Computed values

Ga3As2Sb (P3m1) by r2SCAN => 298.15 K entropy 205.92 J/(mol K)